DFT results

InIrRuTi in P4_2/mmc, no. 131
functional: r2SCAN meta-GGA
volume of the unit cell (Z = 2): 123.9 Å³

AlAgLa4 in P4/mmm, no. 123
functional: PET-OMat-S (machine-learned potential)
volume of the unit cell (Z = 1): 184.5 Å³
volume per atom: 30.76 Å³

Zn3CdO4 in P3m1, no. 156
functional: DFT (PBEsol)
volume of the unit cell: 101.9 Å³
number of atoms in the cell: 8
volume per atom: 12.74 Å³

In2NaKSi2 in P4mm, no. 99
functional: optB86b-vdW
volume of the unit cell: 159.3 Å³
number of formula units Z: 1

HgMg4 in I4/m, no. 87
functional: r2SCAN meta-GGA
volume of the unit cell: 213.5 Å³
number of formula units Z: 2

Li4Ba2Ca2SbAs3 in Cm
functional: r2SCAN meta-GGA
volume of the unit cell (24 atoms): 593.5 Å³

AlGaIn4As6 in P3m1, no. 156
functional: DFT (PBEsol)
volume of the unit cell: 316.8 Å³
number of formula units Z: 1
volume per atom: 26.40 Å³

VZn3O5 in P-1, no. 2
functional: r2SCAN+U+rVV10
volume of the unit cell: 211.0 Å³
number of formula units Z: 2

Sr4Cu3Pd in Pm
functional: PET-MAD-S 1.6 (machine-learned potential)
volume of the unit cell: 254.0 Å³
number of formula units Z: 1

SrCa3 in Imm2
functional: r2SCAN meta-GGA
volume of the unit cell: 373.4 Å³
number of atoms in the cell: 8

B3AsPSb in Cm, no. 8
functional: r2SCAN meta-GGA
volume of the unit cell: 171.4 Å³
number of atoms in the cell: 12
volume per atom: 14.28 Å³

Zn5SeTe4 in R3m, no. 160
functional: PBE+D3
volume of the unit cell (hexagonal axes): 842.0 Å³
number of formula units Z: 3

AgK5O2Po in P4/mmm, no. 123
functional: r2SCAN meta-GGA
volume of the unit cell: 274.6 Å³
number of atoms in the cell: 9

Cu4CdS5 in R3m, no. 160
functional: DFT (PBEsol)
volume of the unit cell (hexagonal axes): 546.0 Å³
number of formula units Z: 3

C54 TiGe2
functional: DFT (PBEsol)
volume of the unit cell: 372.0 Å³
number of formula units Z: 8
volume per atom: 15.50 Å³

InSb3Te6 in Cm
functional: PBE+D3(BJ)
volume of the unit cell (Z = 2): 617.4 Å³

Ga2Tl2STe3 in P3m1, no. 156
functional: BEEF-vdW
volume of the unit cell: 279.6 Å³
number of formula units Z: 1

Sn2MnMo3C2 in P3m1, no. 156
functional: DFT (PBEsol)
volume of the unit cell (8 atoms): 110.5 Å³

IrB in P-6m2, no. 187
functional: r2SCAN meta-GGA
volume of the unit cell: 21.52 Å³
number of atoms in the cell: 2

VSnMgCuO6 in P-1, no. 2
functional: r2SCAN+U
volume of the unit cell (Z = 2): 232.4 Å³

Al2Sr4Sb2Se3 in R-3m, no. 166
functional: r2SCAN meta-GGA
volume of the unit cell (hexagonal axes): 1007 Å³
number of atoms in the cell: 33
volume per atom: 30.51 Å³

C15 Zn2Zr
functional: r2SCAN meta-GGA
volume of the unit cell (24 atoms): 395.9 Å³

TiFe5 in F-43m
functional: DFT (PBEsol)
volume of the unit cell (24 atoms): 283.3 Å³

Sr3Ba5 in Cmmm, no. 65
functional: r2SCAN meta-GGA
volume of the unit cell: 1014 Å³
number of atoms in the cell: 16